{"formula": "Sr2PtAuIn4", "sg": "Amm2", "xc": "DFT-r2SCAN", "reflectance at a wavelength of 450 nm [%]": 57, "reflectance at a wavelength of 550 nm [%]": 54, "reflectance at a wavelength of 633 nm [%]": 50, "reflectance at a wavelength of 650 nm [%]": 51}
{"formula": "Sc3CoNi2", "sg": "P4/mmm", "xc": "DFT-r2SCAN", "reflectance at a wavelength of 450 nm [%]": 41, "reflectance at a wavelength of 550 nm [%]": 38, "reflectance at a wavelength of 633 nm [%]": 40, "reflectance at a wavelength of 650 nm [%]": 41}
{"formula": "TiIrGa2", "sg": "Cmcm", "xc": "DFT-r2SCAN", "reflectance at a wavelength of 450 nm [%]": 51, "reflectance at a wavelength of 550 nm [%]": 49, "reflectance at a wavelength of 633 nm [%]": 55, "reflectance at a wavelength of 650 nm [%]": 56}
{"formula": "Sr3Mg4In2", "sg": "C2/m", "xc": "DFT-r2SCAN", "reflectance at a wavelength of 450 nm [%]": 47, "reflectance at a wavelength of 550 nm [%]": 53, "reflectance at a wavelength of 633 nm [%]": 64, "reflectance at a wavelength of 650 nm [%]": 66}